Computed values

[PET-MAD-S 1.6 (machine-learned potential)] InAl2GaAs2P2 (Cm, no. 8): unit cell volume = 366.8 Å³, number of formula units Z = 2, volume per atom = 22.93 Å³
[PET-OMAD-S (machine-learned potential)] hcp Mg (P6_3/mmc, no. 194): unit cell volume (2 atoms) = 44.83 Å³
[MACE-MPA-0 (machine-learned potential)] Cs4STe (R-3m): conventional cell volume (hexagonal axes) = 942.8 Å³, number of formula units Z = 3
[r2SCAN] La2Ni2GeP (Amm2, no. 38): unit cell volume = 241.9 Å³, number of formula units Z = 2
[PET-OMat-S (machine-learned potential)] CdMg3SeTe3 (P4/mmm): cell volume V (8 atoms) = 208.1 Å³
[r2SCAN] Sc2SnTe (R-3m): volume of the conventional unit cell (hexagonal axes, 12 atoms) = 309.7 Å³
[PBEsol] HfSe (P-6m2, no. 187): cell volume V (Z = 1) = 37.57 Å³
[PBEsol] lonsdaleite-type Sn: volume of the unit cell = 138.7 Å³, number of atoms in the cell = 4, volume per atom = 34.69 Å³
[r2SCAN] ZnAl2 (P-3m1, no. 164): unit cell volume = 46.56 Å³, number of atoms in the cell = 3, volume per atom = 15.52 Å³
[PBEsol] Sr2TiSnO6 (C2/m, no. 12): cell volume (20 atoms) = 254.6 Å³
[MS0] Nb3Ag2 (P63/mmc): conventional cell volume (Z = 2) = 200.5 Å³
[r2SCAN] Pr3Os4Al12 (P6_3/mmc, no. 194): conventional cell volume = 663.1 Å³, number of formula units Z = 2
[r²SCAN+SOC] CaSc2In3 (P4/mmm, no. 123): unit cell volume (Z = 1) = 144.9 Å³
[rVV10+SOC] ThGa (Pnma): cell volume (16 atoms) = 419.7 Å³, volume per atom = 26.23 Å³
[r2SCAN] Hf2O3(CO3) (P321, no. 150): cell volume V = 108.1 Å³, number of formula units Z = 1
[PET-OMAD-S (machine-learned potential)] BaZnPbGa2 (Imm2): conventional cell volume = 243.5 Å³, number of formula units Z = 2, volume per atom = 24.35 Å³